Computed values

Compound	Symmetry	Theory	Result
hexagonal Sc3Ti2Ir3	P6_3/mcm	DFT (r2SCAN)	volume of the conventional unit cell 281.3 Å³; number of formula units Z 2; volume per atom 17.58 Å³
tetragonal Cu2GeSb2S6	P-42c	optB86b-vdW	unit cell volume (44 atoms) 1046 Å³